{"formula": "LaMg6In2", "sg": "P4/mmm", "xc": "HSE06", "calculated VBM–CBM gap [eV]": 0.0}
{"formula": "La3VO6", "sg": "Cmc21", "xc": "HSE06", "calculated VBM–CBM gap [eV]": 2.6}
{"formula": "KH2I", "sg": "Pmmn", "xc": "HSE06", "calculated VBM–CBM gap [eV]": 5.2}
{"formula": "Ta4In(100) slab", "sg": "C2/m", "case": "13.5 Å film", "xc": "r2SCAN", "calculated VBM–CBM gap [eV]": 0.0}
{"formula": "orthorhombic Sb2Se3", "sg": "Pnma", "case": "on the r2SCAN+rVV10 structure", "xc": "CAM-B3LYP", "calculated VBM–CBM gap [eV]": 3.6, "observed": "band gap = 1.2 eV (orthorhombic, 0 K, approximate)"}
{"formula": "LiTaAs2O6", "sg": "C2", "xc": "r2SCAN", "calculated VBM–CBM gap [eV]": 4.2}
{"formula": "ZnIn4SnN6", "sg": "P21", "xc": "HSE06", "calculated VBM–CBM gap [eV]": 0.9}
{"formula": "Pt2PbTe", "sg": "R3m", "xc": "r2SCAN", "calculated VBM–CBM gap [eV]": 0.0}
{"formula": "ordered PbGe0.4Si0.6", "sg": "R3m", "case": "on the lattice of Sn5Ge2Si3", "xc": "HSE06", "calculated VBM–CBM gap [eV]": 0.0}
{"formula": "Ca2C3", "sg": "C2/m", "xc": "HSE06", "calculated VBM–CBM gap [eV]": 1.8}
{"formula": "Ge7Si25", "sg": "P1", "xc": "HSE06", "calculated VBM–CBM gap [eV]": 1.1}
{"formula": "TiCo", "sg": "Pm-3m", "case": "-3.6% uniaxial strain along [111]", "xc": "vdW-DF", "calculated VBM–CBM gap [eV]": 0.0, "observed": "unstrained TiCo (Pm-3m): band gap = 0 eV (a metal, no gap)"}